{"compound": "yttrium monotelluride (YTe)", "space_group": "P4/nmm, tetragonal", "method": "DFT (r2SCAN)", "unit-cell volume [Å³]": 116.9, "number of formula units Z": 2}
{"compound": "boron monoselenide (BSe)", "space_group": "R-3m, rhombohedral", "method": "r2SCAN+D3(BJ)", "unit cell volume (hexagonal axes) [Å³]": 194.3, "number of atoms in the cell": 12, "volume per atom [Å³]": 16.19}
{"compound": "RbNaPb2As2", "space_group": "P3m1, trigonal", "method": "r2SCAN+rVV10", "unit cell volume [Å³]": 187.1, "number of formula units Z": 1}
{"compound": "RuAu", "space_group": "P-6m2, hexagonal", "method": "DFT (r2SCAN)", "conventional cell volume (2 atoms) [Å³]": 30.96}
{"compound": "ordered chalcopyrite zinc tin diphosphide", "method": "PET-OMAD-S (machine-learned potential)", "volume of the unit cell [Å³]": 356.4, "number of formula units Z": 4}
{"compound": "YSc2In3N6", "space_group": "P-3m1, trigonal", "method": "rVV10", "volume of the unit cell [Å³]": 156.6, "number of atoms in the cell": 12}
{"compound": "Al3PAs2", "space_group": "P3m1, trigonal", "method": "DFT (r2SCAN)", "unit cell volume [Å³]": 132.3, "number of atoms in the cell": 6}
{"compound": "Sc4PtAg3", "space_group": "P4/mmm, tetragonal", "method": "MS0", "volume of the conventional unit cell [Å³]": 154.4, "number of atoms in the cell": 8, "volume per atom [Å³]": 19.30}